* Rb5ThO5 (C2/m): r²SCAN total spin moment (SOC included) 0.09 μB per formula unit
* ordered Hf0.75Ti0.25O2 (I-42m), holes: HSE06 with spin–orbit coupling peak thermoelectric power factor per relaxation time at 300 K 20 ×10¹⁰ W/(m K² s), peak thermoelectric power factor per relaxation time at 600 K 45 ×10¹⁰ W/(m K² s), peak thermoelectric power factor per relaxation time at 900 K 53 ×10¹⁰ W/(m K² s)
* Rb4Mg3VF12 (Im-3m): r²SCAN+U unsigned quadrupole coupling constant (QCC) of Mg 2.28 MHz, highest nuclear quadrupole resonance frequency of magnesium 0.685 MHz, electric field gradient V_zz at V 0.00 ×10²¹ V/m²
* CsCeZnS3 (Cmcm): HSE electron effective mass along the lightest direction 0.37 m_0, m_e* (heaviest direction) 2.4 m_0, electron density-of-states effective mass 0.96 m_0, conduction-band effective DOS at 300 K 2.4e+19 per cm³, valence band DOS mass 33 m_0, effective density of states in the valence band at 300 K 4.7e+21 per cm³